{"formula": "Na2H4ScO4Cl", "sg": "P4/nmm", "xc": "DFT (PBEsol)", "density ρ [g/cm³]": 2.089, "average nearest-neighbor distance [angstrom]": 1.407, "a [angstrom]": 7.851, "c lattice constant [angstrom]": 5.013, "average nearest-neighbor distance at the 4-coordinate Sc site [angstrom]": 1.982}
{"formula": "fresnoite (Ba2TiSi2O8)", "case": "p-type transport", "xc": "HSE06+SOC", "thermoelectric power at 600 K and a carrier density of 1e+18 cm⁻³ [uV/K]": 801, "thermoelectric power at 600 K and a carrier density of 1e+19 cm⁻³ [uV/K]": 603, "thermoelectric power at 600 K and a carrier density of 1e+20 cm⁻³ [uV/K]": 404, "thermoelectric power at 600 K and a carrier density of 1e+21 cm⁻³ [uV/K]": 205}
{"formula": "Y2ZnSe4", "sg": "Fd-3m", "case": "Se vacancy, in the growth that favours it most", "xc": "r2SCAN+rVV10 with HSE06 band edges", "remark": "further charges may be stable", "defect formation energy E^f for a mid-gap Fermi level [eV]": 0.60}
{"formula": "HfZrPt2Ga4", "sg": "Amm2", "xc": "MACE-MPA-0 (machine-learned potential)", "remark": "without LO-TO splitting", "highest phonon wavenumber at q = 0 (without LO–TO splitting) [cm⁻¹]": 228}
{"formula": "V4InAlC2", "sg": "P-6m2", "case": "Si-for-In substitution, 1 in every 4 substituted", "xc": "r2SCAN+SOC", "mean density of states in a window of roughly ±0.4 eV centred on E_F [states/eV per atom]": 0.591}
{"formula": "LiCaBr3Cl2", "sg": "Pnma", "xc": "HSEsol", "computed E_g^dir [eV]": 2.89, "computed band gap with SOC [eV]": 2.85, "density ρ [g/cm³]": 3.08, "energy above the lowest-energy combination of other phases [meV per atom]": 49}
{"formula": "SrErInBr6", "sg": "P-31c", "xc": "r2SCAN+rVV10", "electron band mass [m₀]": 1.20}
{"formula": "SrPdCuZn", "sg": "R3m", "xc": "r2SCAN meta-GGA", "ΔH_f [eV atom⁻¹]": -0.41}
{"formula": "Cs4HgSb2", "sg": "R-3m", "xc": "r2SCAN+rVV10", "elastic shear modulus [GPa]": 4.4, "Young's modulus E [GPa]": 11.8, "transverse contraction ratio": 0.34, "density ρ [g/cm³]": 4.33, "incompressibility K [GPa]": 11.8, "Ranganathan–Ostoja-Starzewski anisotropy index": 1.3}
{"formula": "Ca2YTaO6", "sg": "P21/c", "xc": "r2SCAN meta-GGA", "E above hull [meV per atom]": 2, "crystal binding energy relative to isolated atoms [eV atom⁻¹]": 6.80, "density ρ [g/cm³]": 5.67, "E_form (SOC) [eV atom⁻¹]": -3.471}
{"formula": "PtTe–monolayer α-In2Se3 (tetrahedral In down) interface", "xc": "r2SCAN+rVV10", "unrelaxed W_sep [J/m^2]": 0.313, "interfacial separation d_int [angstrom]": 3.263, "work function Φ of the contact [eV]": 4.772, "change in E_vac after adding the 2D layer [eV]": 1.302}
{"formula": "a-W77Si5N18", "xc": "r2SCAN meta-GGA", "remark": "a learned potential made the glass; some cells are partly ordered; this method failed its lab check", "thermal conductivity k at 300 K [W/(m K)]": 4.84, "electronic part of the thermal conductivity (κ_el) at 300 K [W/(m K)]": 4.29, "lattice thermal conductivity at 300 K [W/(m K)]": 0.55}